First-principles data

titanium zinc boride (Ti₂ZnB₂) (P4/mbm) | r²SCAN | theoretical density 5.52 g cm⁻³ | formation energy with respect to competing phases 123 meV per atom | cohesive energy 5.30 eV/atom | DOS at E_F 0.29 per eV per atom
lutetium hafnium oxide (Lu₂Hf₂O₇) (P1̄), treated as non-magnetic | r²SCAN | theoretical density 10.05 g cm⁻³ | cohesive energy 7.54 eV/atom; vs measured: Lu2Hf2O7 (defect-fluorite, Fm-3m): density 9.95 g/cm³
FeRuF8 (C2/m) | r²SCAN | theoretical density 3.30 g cm⁻³ | formation energy with respect to competing phases 7 meV per atom | cohesive energy 4.00 eV/atom
MgLa₂As₂I₂ (R3̄m) | GGA-PBE | theoretical density 4.79 g cm⁻³ | formation energy with respect to competing phases 67 meV per atom | cohesive energy 3.93 eV/atom
SiOF₂ (P2₁2₁2₁) | r2SCAN+rVV10 | theoretical density 2.71 g cm⁻³ | cohesive energy 5.65 eV/atom
LiH6AsO6 (P3) | r2SCAN+rVV10 | theoretical density 3.09 g cm⁻³ | formation energy with respect to competing phases 18 meV per atom | cohesive energy 3.86 eV/atom
LiLaSiO4 (Cc) | r²SCAN | theoretical density 4.54 g cm⁻³ | cohesive energy 6.31 eV/atom
Cs2NiPdF6 (P4/mmm) | r2SCAN+U | theoretical density 5.76 g cm⁻³ | formation energy with respect to competing phases 25 meV per atom
cesium gold phosphide (Cs₃Au₃P₂) (R3̄m) | r²SCAN | theoretical density 6.68 g cm⁻³ | cohesive energy 3.00 eV/atom
Ca₃YB₃O₉ (Amm2) | r²SCAN | theoretical density 3.29 g cm⁻³ | formation energy with respect to competing phases 44 meV per atom | cohesive energy 6.58 eV/atom
MoBrCl₂ (Cmc2₁) | r2SCAN+rVV10 | theoretical density 4.12 g cm⁻³ | formation energy with respect to competing phases 8 meV per atom | cohesive energy 3.62 eV/atom
TiTa2Tc (F-43m) | r2SCAN+rVV10 | theoretical density 12.95 g cm⁻³ | formation energy with respect to competing phases 162 meV per atom | cohesive energy 7.23 eV/atom | DOS at E_F 1.20 per eV per atom
TiMnSb2 (P-3m1) | r2SCAN+rVV10 | theoretical density 6.69 g cm⁻³ | formation energy with respect to competing phases -13 meV per atom | cohesive energy 3.91 eV/atom | DOS at E_F 0.45 per eV per atom
Y-Cu-Al compound YCuAl₂ (R3̄m) | r²SCAN | theoretical density 4.79 g cm⁻³ | formation energy with respect to competing phases 14 meV per atom | cohesive energy 4.30 eV/atom | DOS at E_F 0.53 per eV per atom
K2AgAsCl6 (I4/m) | r2SCAN+rVV10 | theoretical density 3.05 g cm⁻³ | formation energy with respect to competing phases 7 meV per atom | cohesive energy 3.01 eV/atom
Rh-Sn compound Rh₃Sn (I4/mmm) | GGA-PBE | theoretical density 11.47 g cm⁻³ | formation energy with respect to competing phases -4 meV per atom | cohesive energy 5.35 eV/atom | DOS at E_F 0.77 per eV per atom
calcium manganese oxide (Ca₅Mn₃O₈) (F222) | r2SCAN+U | theoretical density 4.03 g cm⁻³ | formation energy with respect to competing phases 22 meV per atom
WO₂F₂ (Cmcm) | LDA | theoretical density 6.93 g cm⁻³
CoScGeH (P4/nmm) | r²SCAN | theoretical density 6.09 g cm⁻³ | cohesive energy 4.32 eV/atom | DOS at E_F 0.38 per eV per atom
Ba₂PCl (R3̄m) | r²SCAN | theoretical density 3.98 g cm⁻³ | formation energy with respect to competing phases -53 meV per atom | cohesive energy 4.16 eV/atom; vs measured: density 4.01 g/cm³ (anti-α-NaFeO2 type)
sodium copper iron sulfide (NaCuFe₂S₄) (Cm) | r²SCAN | theoretical density 3.08 g cm⁻³ | formation energy with respect to competing phases 48 meV per atom | cohesive energy 3.94 eV/atom
Zr₂I₃Cl (Pmn2₁) | r2SCAN+rVV10 | theoretical density 5.48 g cm⁻³ | formation energy with respect to competing phases 42 meV per atom | cohesive energy 4.19 eV/atom
layered LiCoO2 (R-3m) | r²SCAN | theoretical density 5.12 g cm⁻³ | formation energy with respect to competing phases -53 meV per atom | cohesive energy 4.75 eV/atom; vs measured: density 5.1 g/cm³ (α-NaFeO2 type, theoretical (X-ray) density)
half-Heusler FeVSb | GGA-PBEsol | theoretical density 8.11 g cm⁻³